DFT results

Crystal	Space group	System	Theory	Result
TlCaVCl6	#149	-	r²SCAN+U+rVV10	electron DOS mass mde 8.8 m_e; 300 K effective density of conduction-band states NC 6.5e+20 cm^-3; splitting between the lowest CB and the next like-spin CB 1.26 eV; energy of the opposite-spin conduction band minimum above the CBM 1.20 eV; effective mass (holes) 1.8 m_e; hole density-of-states effective mass 1.9 m_e
wurtzite-derived Mg2SbN3	-	-	r²SCAN+rVV10	BTE-calculated LTC along the a axis at 300 K using r2SCAN 38.51 W/(m K); r2SCAN lattice thermal conductivity κL in the b direction at 300 K from the phonon Boltzmann equation 39.49 W/(m K); phonon thermal conductivity along the c axis at 300 K from r2SCAN Boltzmann transport calculations 48.75 W/(m K); MFP below which phonons contribute 50% of κ_lat at 300 K (r²SCAN, BTE) 243.8 nm; isotropic average of the lattice thermal conductivity tensor at 300 K without isotopic disorder (phonon Boltzmann equation, r2SCAN meta-GGA) 43.85 W/(m K); four-phonon (4ph) share of scattering among the phonons responsible for heat transport at 300 K from the Peierls–Boltzmann equation in r2SCAN 2.4 %
ordered Rb0.5Li0.5NpS2	#63	-	r²SCAN shifted to the HSE06 gap	n∞ 2.46; ε_inf 6.07; optical constant n at 589 nm 2.66; optical anisotropy Δn in the long-wavelength limit 0.264; Δn(589 nm) 0.126; absorption threshold for vertical transitions at α = 1 μm⁻¹ 1.24 eV
LiClO4	#62	hole carriers	r²SCAN+SOC	Seebeck coefficient S at T = 300 K and doping concentration 1e+18 cm⁻³ 719 uV/K; Seebeck coefficient S at T = 300 K and doping concentration 1e+19 cm⁻³ 521 uV/K; Seebeck coefficient S at T = 300 K and doping concentration 1e+20 cm⁻³ 324 uV/K; Seebeck coefficient S at T = 300 K and doping concentration 1e+21 cm⁻³ 140 uV/K